* TlSmSe$_{2}$ (space group R$\bar{3}$m): hybrid DFT (HSE06) high-frequency relative permittivity 7.26, refractive index n 2.70, n$_{max}$ − n$_{min}$ 0.091, normal-incidence reflectivity from ε$_{∞}$ 0.210, high-frequency polarizability α$_{∞}$ 19.1 Å³ per formula unit
* Zr$_{6}$MoIn (space group R$\bar{3}$): DFT (r2SCAN) average Bader volume per Zr atom 19.7 Å³, average Bader volume per Mo atom 28.4 Å³, average Bader volume per In atom 29.0 Å³
* Hf$_{3}$C$_{2}$Sb (space group P6$_{3}$/mmc), -1.5% biaxial strain in the (0001) plane: BEEF-vdW mean density of states in a window of roughly ±0.4 eV centred on E$_{F}$ 0.328 states/eV per atom, strain energy 7.619 meV per atom, mean biaxial stress (tension positive) -5.145 GPa
* La$_{4}$CoPt (space group C2/c): DFT (r2SCAN) interband imaginary permittivity ε″ at 0.5 eV 70, interband imaginary permittivity ε″ at 0.75 eV 47, interband imaginary permittivity ε″ at 1 eV 33, interband imaginary permittivity ε″ at 1.25 eV 25, interband imaginary permittivity ε″ at 1.5 eV 19, interband imaginary permittivity ε″ at 2 eV 16
* ScInSe$_{2}$ (space group P$\bar{3}$m1): PET-MAD-S 1.6 (machine-learned potential) lowest zone-center optical phonon frequency (negative if imaginary) -25.13 cm-1
* CsCl-type CsI (space group Pm-3m), (211) surface, ending in CsI over CsI: r2SCAN+rVV10 out-of-plane displacement of outer iodine atoms (positive away from the slab centre) 0.02 Å, out-of-plane displacement of outer cesium atoms (positive away from the slab centre) -0.06 Å
* CrB-type YbSi: DFT (r2SCAN) real permittivity ε′ at 633 nm 5.3, imaginary permittivity ε″ at 633 nm 9.2
* Ba₂O₆PdPt (space group P3̄m1): DFT (r2SCAN) electron band mass 2.00 m0